Calculated properties

We ran r²SCAN, of the electrons alone, at long wavelengths on orthorhombic CsTaB₂O₆ in Pmn2₁, #31 and found that its linear birefringence is 0.022 and its n is 1.792.